First-principles data

Q: What does r2SCAN give for H7IrMg2 (R-3m)?
A: The energy of formation is -0.38 eV/atom.